According to r2SCAN meta-GGA, the inner-shell 2p electrons of Ca atoms in V2Ca3O8 (C2/m) (reference: calcium, in space group 225) has a binding energy with respect to the top of the valence band of 344.44 eV, a BE shift of -1.76 eV, an initial-state contribution to the core-level shift of -4.45 eV and a BE shift due to core-hole screening of 2.68 eV.